{"formula": "orthorhombic Ni2MgLa", "sg": "Pmma", "xc": "GGA-PBEsol", "formation energy [eV atom⁻¹]": -0.25}
{"formula": "monoclinic Nb2AgO6", "sg": "P21/c", "xc": "r²SCAN", "formation energy [eV atom⁻¹]": -2.24}
{"formula": "triclinic V2Ta4Sr7O21", "sg": "P1", "xc": "r²SCAN", "formation energy [eV atom⁻¹]": -3.23}
{"formula": "Ag2CdSnTe4", "sg": "I-4", "xc": "r²SCAN", "formation energy [eV atom⁻¹]": -0.27}